Calculated properties

## orthorhombic NbO<sub>8</sub>Ta<sub>2</sub>V (space group C222)
SevenNet-0 (machine-learned potential) results
unit cell volume (Z = 2): 319.0 Å³